| Compound | Symmetry | System | Theory | Remark | Result | measured |
|---|---|---|---|---|---|---|
| K2LiEuCl6 | Fm-3m | - | HSE06 | - | calculated band-gap energy 2.41 eV | - |
| ordered Mg0.25Hg0.25Zn0.5Se | P3m1 | lattice parameters set to MgHgZn2S4 values | r2SCAN | - | calculated band-gap energy 1.28 eV | - |
| CuAlTe2 | I-42d | - | r²SCAN+rVV10 | without LO-TO splitting | highest Γ-point phonon frequency 324 1/cm | - |
| wurtzite BeO | P63mc | substitutional chlorine impurity at the oxygen site (ClO), defect formation energy minimized over growth conditions | r²SCAN with HSE06 band edges | - | charge-state +1 formation energy (E_F at the VB maximum) -1.93 eV; charge-state 0 formation energy (E_F at the VB maximum) 6.52 eV; charge-state -1 formation energy (E_F at the VB maximum) 15.00 eV | - |
| ZrPtSe2Te2 | P3m1 | -0.75% [11-20] uniaxial strain | r²SCAN+D3(BJ) | - | mean strain normal to the load axis 0.217 % | - |
| O1-NiO2 | P-3m1 | - | r²SCAN+U+rVV10 and r²SCAN+U | - | hole–LO-phonon Fröhlich coupling α_h 0.504; polaron binding energy E_p (holes) 43 meV; effective mass of the hole polaron 2.9 m_0; averaged LO-phonon energy E_LO 85 meV | - |
| P63/mmc WSe2(0001) on P21/c Ba3P14(011) | - | - | r²SCAN+rVV10 | - | interfacial work of separation 0.16 J m-2; d_min (film–substrate) 3.02 angstrom; interface dipole 0.15 eV | - |
| Ga2SnBi2 | P4/mbm | - | r²SCAN+rVV10 | - | Re(ε) at 633 nm -33; imaginary permittivity ε″ at 633 nm 30 | - |
| Sc3ZnIn2 | P4/mmm | - | r2SCAN | - | plasma frequency ω_p 2.87 eV; rms electron group velocity at E_F 3.87 ×10⁵ m/s; electrical resistivity times electron MFP 27.9 ×10⁻¹⁶ Ω m²; lowest Drude plasma frequency 1.48 eV; ħω_p (max) 3.35 eV; product of resistivity and electron mean free path along the most favourable axis 20.9 ×10⁻¹⁶ Ω m² | - |
| rhombohedral KLaTe2(10-14) covered by cubic Ca(111) | - | - | r²SCAN+rVV10 | this method failed a lab check: work of separation | interfacial work of separation 0.674 J m-2 | - |
| C16H17NO6 | P-1 | - | r²SCAN+rVV10 | - | electron band mass 46.00 m_0 | - |
| Ag3GaAl6 | P-3m1 | - | r2SCAN | - | interband imaginary permittivity ε″ at 0.5 eV 145; interband imaginary permittivity ε″ at 0.75 eV 114; interband imaginary permittivity ε″ at 1 eV 87; interband imaginary permittivity ε″ at 1.25 eV 59; interband imaginary permittivity ε″ at 1.5 eV 39; interband imaginary permittivity ε″ at 2 eV 26 | - |
| Ba2Au4ZnIn3 | P-4m2 | - | r2SCAN | - | spectral reflectance R(λ) at 450 nm 64 %; spectral reflectance R(λ) at 550 nm 64 %; spectral reflectance R(λ) at 633 nm 68 %; spectral reflectance R(λ) at 650 nm 68 % | - |
| BeTlBr3 | C2/m | (001) face, 21.7 Å thin film | HSE06 | - | surface ionization energy 7.27 eV | - |
| Ba2PtAl | R3m | - | r²SCAN+rVV10 | - | D(E) averaged from about 0.2 eV below to about 0.2 eV above E_F 1.029 states/eV per atom; average Fermi velocity 2.857 10⁵ m/s | - |
| KCdSb | P4/nmm | vacant potassium site (VK) | r²SCAN+rVV10 with HSE06 band edges | - | (-/0) defect level above the top of the valence band 0.03 eV; (-/0) defect level below the bottom of the conduction band 0.34 eV | - |
| melt-quenched amorphous Si12Te82Se6 | - | - | r²SCAN with HSE06's shift | a learned potential made the glass | n at 1550 nm 4.204 | - |
| Zr3RhAu2Zn3 | P-62m | - | r2SCAN | - | density of states at the Fermi level 0.55 per eV per atom | - |
| ScIrCoGa | F-43m | - | HSE06 | - | frequency of the lowest Γ-point optical mode (negative values denote imaginary frequencies) 180.9 1/cm | - |
| Ho3Er3MnBi2 | P-62m | (10-10) face | r2SCAN | - | work function Φ 3.35 eV | - |
| Mo5Cr | Cmmm | - | r2SCAN | - | total magnetic moment per atom 0.05 μB/atom | - |
| WNi4Cu | C2/m | - | r2SCAN | - | W 5d contribution to N(E_F) in states per eV per W atom 0.99; Ni 3d contribution to N(E_F) in states per eV per Ni atom 0.79; Cu 3d contribution to N(E_F) in states per eV per Cu atom 0.24 | - |
| LaNiPdSbAs | P4/nmm | - | r2SCAN | - | nearest-neighbour Ni–As distance 2.43 angstrom; nearest-neighbour Ni–Sb distance 2.54 angstrom; nearest-neighbour Pd–Sb distance 2.68 angstrom; nearest-neighbour La–As distance 3.20 angstrom | - |
| ordered Mg1.5Zn0.5Au | P4/mmm | - | r2SCAN | - | density of states at the Fermi level with spin-orbit coupling 0.28 per eV per atom | - |
| TiMo3Se6Te2 | Cm | - | r²SCAN+D3(BJ) | - | E_form -0.69 eV atom⁻¹ | - |
| Zr5Sb4 | P63/mcm | - | r2SCAN | - | K_0 113 GPa | - |
| ZrRu3Ga2 | P-3m1 | - | r2SCAN | - | K_0 213 GPa | - |
| ZnS | P3m1 | - | r²SCAN shifted to the HSE06 gap | - | n_∞ 2.28; high-frequency dielectric constant 5.21; n(589 nm) 2.37; birefringence in the long-wavelength limit 0.007; optical anisotropy Δn (589 nm) 0.009; Abbe number 20 | ZnS (F-43m): refractive index 2.26 (infrared ATR material); ZnS (phase not stated): electronic permittivity 5.2; ZnS (wurtzite, P63mc): size of the birefringence 0.02 |
| Zr11Ni4Zn9 | Cmmm | - | r2SCAN | - | density of states at the Fermi level 0.62 per eV per atom | - |
| K2ThCu2S4 | C2/m | (100) plane strained biaxially by +1.5% | PBEsol | doubtful | static relative permittivity 12.1 | - |
| tetragonal LiOH(001) covered by cubic TaN(100) | - | - | r²SCAN+rVV10 | this method failed a lab check: work of separation | interfacial work of separation 0.531 J m-2 | - |
| Hf3GeC2 | P63/mmc | - | revTPSS | - | density ρ 12.01 g cm⁻³; electronic density of states at the Fermi level N(E_F) 0.26 per eV per atom | - |